Crystal & Space group & Method & Result \\
\hline
Y24Al7RuO48 & Cm & r2SCAN & cell volume V 2101 Å³; number of atoms in the cell 160; volume per atom 13.13 Å³ \\
Fe3Si & Fm-3m & MACE-MPA-0 (machine-learned potential) & volume of the unit cell (16 atoms) 179.2 Å³ \\